Simulation summary

AlBSb$_{2}$ [P$\bar{4}$m2]; r²SCAN0; unit cell volume 184.2 Å³; number of atoms in the cell 8
Ta8CuSe2 [P-4m2]; r²SCAN; volume of the unit cell 197.4 Å³; number of formula units Z 1